1. CsSbCl₆ (R-3): PET-OMat-S (machine-learned potential) cell volume V (hexagonal axes, Z = 3) 832.5 Å³
2. LiAuNb (Cmme): r2SCAN unit cell volume 203.1 Å³, number of atoms in the cell 12, volume per atom 16.93 Å³
3. NiPtGeSi (Pmc2₁): PBE unit cell volume (Z = 2) 117.9 Å³
4. Al₃Tb₂Si₂ (C2/m): r2SCAN unit cell volume 267.1 Å³, number of formula units Z 2